- IrPd2Zn5 (#139): DFT-r2SCAN real part of the dielectric function at 633 nm -9.9, ε″(633 nm) 15
- Hf2CoIn (#123), ferromagnetic (100) planes stacked antiferromagnetically: HISS theoretical band gap E_g 0.00 eV